Crystal, Space group, Theory, Mean bond length at the Cs site for 6-fold coordination [Å], Mean bond length at the Rb site for 6-fold coordination [Å]
monoclinic CsRbIn2I4, C2, r2SCAN, 3.767, 3.735